Within SevenNet-l3i5 (machine-learned potential), CdHfAs₂ (R3̄m, rhombohedral) is found to have a unit cell volume (hexagonal axes, 12 atoms) of 265.7 Å³.

Within MACE-MPA-0 (machine-learned potential), Zn2InSb2 (P-3m1) is found to have a volume of the conventional unit cell of 130.4 Å³ and a number of formula units Z of 1.

Heusler Co₂TiAl (Fm3̄m, cubic) was studied in MACE-MPA-0 (a learned potential that was trained on PBE), at its own relaxed structure and not DFT's, where its cell volume V (Z = 4) equals 198.1 Å³.

GaTeI (Pnnm, orthorhombic) was studied in HSE06+D3, where its unit cell volume (Z = 4) equals 392.8 Å³ and its volume per atom equals 32.73 Å³.

orthorhombic ZnSiN2 (Pna21) was studied in r2SCAN meta-GGA, where its volume of the conventional unit cell (Z = 4) equals 164.5 Å³.

SnGe₃S₂Te₂ (Pm, monoclinic) was studied in DFT-LDA, where its conventional cell volume equals 188.3 Å³, its number of formula units Z equals 1 and its volume per atom equals 23.54 Å³.

Within MACE-MPA-0 (machine-learned potential), InSn (P6₃/mmc, hexagonal) is found to have a volume of the unit cell (4 atoms) of 118.8 Å³.

Within r²SCAN+rVV10, C₁₃H₁₉NO₄S (P2₁, monoclinic) is found to have a volume of the conventional unit cell (Z = 2) of 618.6 Å³.

Within SCAN, trippkeite (copper(II) metaarsenite) is found to have a unit cell volume of 412.4 Å³ and a number of atoms in the cell of 28.

InGa₃Al₄N₂P₆ (Cm, monoclinic) was studied in DFT (PBEsol), where its unit-cell volume (32 atoms) equals 597.3 Å³ and its volume per atom equals 18.67 Å³.

Within r2SCAN meta-GGA, Mn₂NbSn (F4̄3m, cubic) is found to have a unit cell volume of 278.1 Å³ and a number of atoms in the cell of 16.

Within PET-OMat-S (machine-learned potential), Hf₂CoNi₂Si₄ (Imm2, orthorhombic) is found to have a conventional cell volume (18 atoms) of 279.1 Å³.

Within r²SCAN+rVV10, Tl2UBr8 (C2/m) is found to have a unit cell volume (22 atoms) of 804.8 Å³.

AlBAs2 (P3m1) was studied in PBE+D3(BJ), where its unit-cell volume equals 210.2 Å³ and its number of formula units Z equals 3.

Within SevenNet-l3i5 (machine-learned potential), Cu4Hg2SiGeS8 (Pm) is found to have a unit cell volume of 321.7 Å³ and a number of formula units Z of 1.

Within r2SCAN meta-GGA, In₇P₆Sb (R3m, rhombohedral) is found to have a conventional cell volume (hexagonal axes, Z = 3) of 1133 Å³ and a volume per atom of 26.99 Å³.

Within vdW-DF, HfZrS₄ (P2/m, monoclinic) is found to have a cell volume of 295.8 Å³ and a number of formula units Z of 2.

Within r2SCAN meta-GGA, Mo2Ni4Al3Ga3 (I4/mmm) is found to have a unit cell volume (24 atoms) of 309.1 Å³.

RhSbS (P2₁3, cubic) was studied in r2SCAN meta-GGA, where its cell volume V (12 atoms) equals 223.6 Å³.

Ti₂CGe MAX phase was studied in r2SCAN meta-GGA, where its unit cell volume equals 106.4 Å³ and its number of atoms in the cell equals 8.

TiTaN₂ (P4/mmm, tetragonal) was studied in DFT (PBE), where its unit-cell volume (4 atoms) equals 40.89 Å³ and its volume per atom equals 10.22 Å³.

Within r²SCAN+U, KCr₂OF₅ (P4/mmm, tetragonal) is found to have a unit cell volume of 116.4 Å³, a number of atoms in the cell of 9 and a volume per atom of 12.93 Å³.

Cs₂TiS₃ (Cmcm, orthorhombic) was studied in DFT (PBE), where its volume of the conventional unit cell equals 770.6 Å³ and its number of atoms in the cell equals 24.

Ba₄Pd₂Au (R3̄m, rhombohedral) was studied in r2SCAN meta-GGA, where its volume of the conventional unit cell (hexagonal axes) equals 710.1 Å³ and its number of formula units Z equals 3.

Within r2SCAN meta-GGA, Ti₃Zr₃Au₂ (R32, rhombohedral) is found to have a cell volume V (hexagonal axes) of 449.0 Å³ and a number of atoms in the cell of 24.

Within r2SCAN meta-GGA, Cs₃LiAg₂Te₃ (P3m1, trigonal) is found to have a conventional cell volume of 340.8 Å³ and a number of formula units Z of 1.

Within HSE03, Y₂AgSi (Amm2, orthorhombic) is found to have a unit cell volume (8 atoms) of 191.3 Å³ and a volume per atom of 23.91 Å³.

Within DFT-LDA, MnFeNiGa (F4̄3m, cubic) is found to have a conventional cell volume of 177.1 Å³ and a number of atoms in the cell of 16.

B1 rubidium hydride was studied in DFT (PBEsol), where its unit cell volume equals 208.4 Å³ and its number of formula units Z equals 4.

Within OFR2, Rb2O (P42/mnm) is found to have a cell volume of 178.3 Å³ and a number of atoms in the cell of 6.

Within HSE06+D3(BJ), TaWSe₃Te (Pm, monoclinic) is found to have a unit-cell volume (Z = 1) of 124.1 Å³.

Within r2SCAN meta-GGA, Sc₂BiSbO₈ (Immm, orthorhombic) is found to have a cell volume V (24 atoms) of 296.4 Å³.